Computed values

Calculations on FePtPdNi (Pmmm) with PBEsol yield a cell volume V (Z = 1) of 52.26 Å³.

Calculations on Ca₄Cl₃FAt₄ (I4̄2m) with r2SCAN+rVV10+SOC yield a cell volume V (Z = 2) of 719.1 Å³.

Calculations on B₇P₂As₃Sb₂ (R3m) with HSE06 yield a cell volume V (hexagonal axes) of 596.1 Å³ and a number of atoms in the cell of 42.

With r2SCAN, we obtain for Cs₂MgGe₄ (P3m1) a cell volume V (Z = 1) of 289.9 Å³ and a volume per atom of 41.41 Å³.

Calculations on ferroelectric LiTaO₃ (R3c) with PBEsol yield a cell volume V (hexagonal axes) of 315.8 Å³ and a number of formula units Z of 6.

Calculations on Ti₄MoS₅Se₅ (P3m1) with r2SCAN+rVV10 yield a cell volume V of 303.9 Å³ and a number of formula units Z of 1.

With PBE+D3(BJ), we obtain for TaW₂ReS₈ (P6̄m2) a cell volume V of 212.0 Å³ and a number of atoms in the cell of 12.

With PBE+D3(BJ), we obtain for ZnGeN₂ (P3m1) a cell volume V (Z = 1) of 47.39 Å³.

With PET-OMat-S (machine-learned potential), we obtain for AlPd₆Te (P4/mmm) a cell volume V (Z = 1) of 127.5 Å³.

With r2SCAN, we obtain for Ba₄TiRu₃O₁₂ (R3̄m) a cell volume V (hexagonal axes, Z = 3) of 810.6 Å³.

With r2SCAN, we obtain for NaTlBa2Te4 (I-42m) a cell volume V of 569.3 Å³ and a number of atoms in the cell of 16.

With EAM (force field), we obtain for WMo₃ (P4/mmm) a cell volume V of 63.02 Å³ and a number of formula units Z of 1.